Computed values

Compound & Space group & Functional & Result \\
\hline
Fm-3m Au(111) on P2/c ScTaO4(010) & - & r2SCAN+rVV10 & d$_{min}$ (film–substrate) 2.50 Å; potential step due to the interface dipole 0.589 eV \\
PdAgZn4 & C2/m & r2SCAN & stiffness coefficient c$_{46}$ -0.2 GPa \\
YFeIrGe2 & I-4m2 & r2SCAN + spin-orbit coupling & Fe orbital magnetic moment (spin quantization axis along b) 0.100 Bohr magnetons \\
Ca-Pt-Ga-Al compound Ca$_{2}$Pt$_{3}$GaAl$_{4}$ & P$\bar{4}$m2 & r2SCAN & number of 3p electrons per aluminum atom in filled states 2.3; band center ε_3p − E$_{F}$ of occupied Al states -3.46 eV \\